First-principles data

- Mg2Si2AsP3 (space group C2): r2SCAN+rVV10 volume of the unit cell 341.0 Å³, number of atoms in the cell 16
- rhombohedral ordered CdS0.5Te0.5 (space group R3m, no. 160): PBEsol+U volume of the unit cell (hexagonal axes) 352.2 Å³, number of atoms in the cell 12, volume per atom 29.35 Å³
- tetragonal Ge2ZrTiO6 (space group I4mm, no. 107): MACE-MPA-0 (machine-learned potential) volume of the unit cell (20 atoms) 283.5 Å³
- monoclinic NbV2O6 (space group C2/m, no. 12): r2SCAN+U volume of the unit cell 892.8 Å³, number of atoms in the cell 72, volume per atom 12.40 Å³
- tetragonal RuSi2 (space group I4/mcm, no. 140): r2SCAN meta-GGA volume of the unit cell (Z = 4) 168.2 Å³, volume per atom 14.01 Å³
- Li2PbSiS4 (space group I-42m): r2SCAN meta-GGA volume of the unit cell (Z = 2) 326.2 Å³
- monoclinic YGeO (space group P21/m, no. 11): r2SCAN meta-GGA volume of the unit cell (6 atoms) 109.8 Å³, volume per atom 18.30 Å³
- rhombohedral BaSrF2 (space group R-3m, no. 166): PET-MAD-S 1.6 (machine-learned potential) volume of the unit cell (hexagonal axes) 340.9 Å³, number of formula units Z 3, volume per atom 28.40 Å³
- monoclinic BaPbSn2S4 (space group C2/m, no. 12): GGA-PBEsol volume of the unit cell 422.3 Å³, number of atoms in the cell 16
- SbB3O6 (space group C2): HSE06 hybrid DFT volume of the unit cell (Z = 2) 227.4 Å³
- tetragonal TbNi2GeP (space group I4mm, no. 107): r2SCAN meta-GGA volume of the unit cell 148.8 Å³, number of formula units Z 2
- cubic germanium selenide: r2SCAN meta-GGA volume of the unit cell 176.3 Å³, number of atoms in the cell 8